Computed values

Within HSE06 + SOC, the interface of GaAs₀.₃₁₂₅Sb₀.₆₈₇₅ with In₀.₈₇₅Al₀.₁₂₅As, strained to InP (110) is found to have an electron barrier from the first layer into the second of -0.559 eV, a hole barrier from the first layer into the second of 0.491 eV, a calculated first layer's gap of 0.693 eV and a calculated second layer's gap of 0.625 eV.
Within r²SCAN, Sc₆NiRu₂ in Fmmm, orthorhombic is found to have a states at the Fermi level per eV per atom of its element (Sc 3d) of 0.36, a states at the Fermi level per eV per atom of its element (Ni 3d) of 0.23 and a states at the Fermi level per eV per atom of its element (Ru 4d) of 0.14.
Within r²SCAN, TaCu₃ in P4/mmm, tetragonal is found to have a density of 11.76 g/cm³, an energy above competing phases of 90 meV/atom, a cohesive energy of 4.82 eV/atom and a states at Fermi level of 0.64 per eV per atom.
The point defect V_{Al} (q = 0) in Al₅P₃Se₃ in Pmm2, orthorhombic (2g (0, 0.34, 0.01), aluminum-rich growth) was studied in r²SCAN, where its formation energy equals 4.1 eV.
Within r²SCAN, KH₄F₅ in I4₁/a, tetragonal is found to have a hole mass (in the ab plane) of 32 m_e and a hole mass (along c) of 31 m_e.
Within r²SCAN, InAlWO₆ in P-31c, trigonal is found to have a mean electron effective mass of 1.10 m_e.
Within PBEsol+DMFT at 600 K, paramagnetic, TaTc₃O₁₂ in Im-3m, cubic is found to have a mass enhancement by DMFT of 1.09, an electronic heat capacity coefficient γ by DMFT, per formula unit of 10.0 mJ/(mol K²), a largest instantaneous local moment along one axis by DMFT of 1.68 μB, a paramagnet's largest lasting local moment along one axis by DMFT of 0.06 μB and a paramagnet's gap by DMFT of 0.0 eV.
Ta₄GaC₃ in P6₃/mmc, hexagonal was studied in r²SCAN, where its calculated band gap with spin-orbit coupling equals 0.00 eV.
Within r²SCAN+rVV10, Fm-3m CaO (100) with a Fm-3m NbC (100) overlayer, lattice match 2 (remark: this method failed a lab check: work of separation) is found to have a work of separation of 0.654 J/m².
Within r²SCAN shifted to the HSE06 gap, Y₂Hf₂O₅Se₂ in I4/mmm, tetragonal is found to have a refractive index at long wavelengths of 2.28, an electronic permittivity of 5.20, a refractive index at 589 nm of 2.38, a birefringence at long wavelengths of 0.005, a birefringence at 589 nm of 0.015 and a Abbe number of 18.
Within r²SCAN, ErAsO4 in I41/amd (remark: 4f levels left out) is found to have an energy above hull of 0.0 meV/atom and a density of 6.65 g/cm³.
anatase HfO₂ (calculated at 300 K) was studied in r²SCAN, where its lattice thermal conductivity within one 100 nm grain (a) equals 14 W/(m K), its lattice thermal conductivity within one 100 nm grain (b) equals 14 W/(m K) and its lattice thermal conductivity within one 100 nm grain (c) equals 5.7 W/(m K).
NaNi₃(CO₃)₄ in R32, rhombohedral was studied in HSE, where its calculated gap of one spin equals 5.34 eV.
Within r²SCAN+rVV10, ZnC₂H₆ in P2₁/c, monoclinic is found to have a shear modulus of 5.2 GPa, a Young's modulus of 13.5 GPa, a Poisson ratio of 0.29, a density of 1.92 g/cm³, a hydrostatic bulk modulus of 10.7 GPa and a universal anisotropy index of 2.3.
ZrIr in Cmcm was studied in r²SCAN, where its mean interband ε2 from 800 to 2500 nm equals 30.
Within r²SCAN, TiSe in Pnma, orthorhombic is found to have a field gradient Vzz (Ti) of -0.93 ×10²¹ V/m², a field gradient's asymmetry (Ti) of 0.31, a quadrupole coupling size (Ti) of 5.57 MHz, a highest NQR line (Ti) of 1.18 MHz, a field gradient Vzz (Se) of 2.43 ×10²¹ V/m² and a field gradient's asymmetry (Se) of 0.26.
GaAm₂SbO₇ in Imma, orthorhombic was studied in r²SCAN shifted to the HSE06 gap, where its refractive index at 589 nm (along a) equals 2.44, its refractive index at 589 nm (along b) equals 2.34 and its refractive index at 589 nm (along c) equals 2.38.
Within r²SCAN and r²SCAN+rVV10, SrSc₂Te₄ in Pnma, orthorhombic is found to have an electronic permittivity of 9.66, an ionic permittivity of 9.15, a refractive index of 3.11, a birefringence of 0.168, a reflectance below the gap of 0.263 and an electronic polarisability of 38.0 Å³ per formula unit.
Within r²SCAN+rVV10 shifted to the HSE06 gap, TlPSeS₂ in Immm, orthorhombic is found to have a calculated onset above band gap of 0.22 eV, an onset of direct absorption at 10 per μm of 2.90 eV, a direct absorption at 589 nm of 0.00 per μm and an efficiency of an ideal solar cell 0.5 μm thick by direct absorption of 14.9 %.
V₃In on amorphous ZrO₂ was studied in r²SCAN with HSE06 band edges (remark: a learned potential made the glass; doubtful), where its hole barrier equals 3.908 eV.
Within r²SCAN, Ac₄O₂S₃F₂ in P-3m1, trigonal (calculated at 600 K) is found to have a lattice thermal conductivity (a) of 2.5 W/(m K), a lattice thermal conductivity (b) of 2.5 W/(m K) and a lattice thermal conductivity (c) of 1.4 W/(m K).
Within r²SCAN with HSE06 band edges, the point defect Ni_{Zn} in ordered Cd₀.₅Zn₀.₅S in Pna2₁, orthorhombic is found to have a unpaired electrons (charge +1) of 3, a unpaired electrons (charge 0) of 2 and a unpaired electrons (charge -1) of 1.
K₂Lu(CO₃)(PO₄) in P2₁/m, monoclinic was studied in r²SCAN, where its energy above hull equals 42 meV/atom, its cohesive energy equals 5.63 eV/atom and its density equals 3.45 g/cm³.
Ni₃Al₂Si in Cmmm, orthorhombic was studied in r²SCAN, where its mean Bader charge (Ni) equals -1.11 e, its mean Bader charge (Al) equals 1.82 e and its mean Bader charge (Si) equals -0.29 e.